Q: What does DFT-r2SCAN give for BeCuGaSe3 (Cm)?
A: The volume of the unit cell (12 atoms) is 242.1 Å³.